Ge3Sn3C4 (space group R3m) was studied in PBEsol, where its N(E) within ~0.2 eV of EF equals 0.248 states/eV per atom.
Within LDA, vanadium disilicide (VSi₂) (space group I4/mmm, #139) is found to have a N(E) within ~0.2 eV of EF of 0.397 states/eV per atom and a mean Fermi speed of 5.072 10⁵ m/s.
Ti₂Ni (space group I4/mmm, #139) (+1.2% equibiaxial strain in (001)) was studied in HSE06, where its N(E) within ~0.2 eV of EF equals 0.500 states/eV per atom, its mean Fermi speed equals 5.050 10⁵ m/s, its strain energy per atom equals 2.120 meV/atom and its ⟨σ∥⟩ (tension positive) equals 2.275 GPa.
NiSnSb (space group R3̄m, #166) was studied in r²SCAN, where its N(E) within ~0.2 eV of EF equals 0.486 states/eV per atom, its isotropically averaged Drude plasma energy equals 5.614 eV, its intraband plasma frequency ωp (E ∥ ab) equals 5.404 eV, its unscreened plasma frequency along c equals 6.013 eV, its product of resistivity and electron mean free path, averaged over directions equals 11.88 10⁻¹⁶ Ω m² and its basal-plane ρλ equals 12.70 10⁻¹⁶ Ω m².
NbNi₂Al₃ (space group P4/mmm, #123) was studied in AM05, where its N(E) within ~0.2 eV of EF equals 0.411 states/eV per atom.
TlGaSTe (space group P3m1, #156) (+3% equibiaxial strain in (0001)) was studied in vdW-DF3-opt1, where its N(E) within ~0.2 eV of EF equals 0.106 states/eV per atom, its strain energy per atom equals 8.556 meV/atom and its ⟨σ∥⟩ (tension positive) equals 1.654 GPa.
Within WC, antiperovskite La₃InO (pressurized to 0.5 GPa) is found to have a N(E) within ~0.2 eV of EF of 0.637 states/eV per atom.
Within PBEsol, HfNi₂Si₂ (space group I4/mmm, #139) (+1% [110] uniaxial strain, lateral dimensions fixed) is found to have a N(E) within ~0.2 eV of EF of 0.519 states/eV per atom, a strain energy per atom of 1.065 meV/atom and a σ (uniaxial, tension positive) of 2.764 GPa.
Within r²SCAN, CrNi₅ (101̄0) (space group P6̄2m, #189) (thickness t = 11.0 Å) is found to have a N(E) within ~0.2 eV of EF of 0.918 states/eV per atom, a spin polarization near the Fermi level of -30.31 % and a maximum spin magnetic moment on a single atom of 2.716 μ_B.
Within r²SCAN+rVV10, ZrCo₂P₂ (space group P3̄m1, #164) (pressurized to 3 GPa) is found to have a N(E) within ~0.2 eV of EF of 0.794 states/eV per atom.
Within r²SCAN, tantalum trisulphide (TaS₃) (space group Cmcm, #63) is found to have a N(E) within ~0.2 eV of EF of 0.214 states/eV per atom.
Within TM, BaAg₂P₂ (space group I4/mmm, #139) is found to have a N(E) within ~0.2 eV of EF of 0.301 states/eV per atom.
Within r²SCAN, dihafnium sulfide (Hf₂S) (space group P6₃/mmc, #194) (+1.5% equibiaxial strain in (0001)) is found to have a N(E) within ~0.2 eV of EF of 0.366 states/eV per atom, a strain energy per atom of 6.350 meV/atom and a ⟨σ∥⟩ (tension positive) of 3.582 GPa.
Within LDA, VPd₂Au (space group P4/mmm, #123) (under uniaxial strain of +1.5% in the [100] direction) is found to have a N(E) within ~0.2 eV of EF of 0.879 states/eV per atom and a mean Fermi speed of 4.101 10⁵ m/s.
CsPrS₂ (112̄0) (space group R3̄m, #166) (thickness t = 8.4 Å) was studied in PBEsol (remark: doubtful), where its N(E) within ~0.2 eV of EF equals 1.672 states/eV per atom.
Within SCAN, NiRh₂Ge₃ (space group P3̄m1, #164) is found to have a N(E) within ~0.2 eV of EF of 0.480 states/eV per atom.